CaFe<sub>5</sub>As<sub>3</sub> (calcium iron arsenide) [P2<sub>1</sub>/m, #11]
functional: r²SCAN+DMFT at 600 K with a fixed double counting, paramagnetic
paramagnet's gap by DMFT: 0.0 eV
largest instantaneous local moment along one axis by DMFT: 2.51 μB
paramagnet's largest lasting local moment along one axis by DMFT: 2.11 μB

BaCuAg [Amm2]
functional: SevenNet-0 (machine-learned potential)
volume: 28 Å³ per atom

CsScMnBr<sub>6</sub> (cesium scandium manganese bromide) [P312, #149]
functional: PBEsol+DMFT
largest lasting moment of a d shell in the paramagnet: 4.874 μB
largest instantaneous moment of a d shell: 4.887 μB

Mg4TaPd5 [P4/mmm]
functional: r2SCAN meta-GGA
states at Fermi level with spin-orbit coupling: 0.37 per eV per atom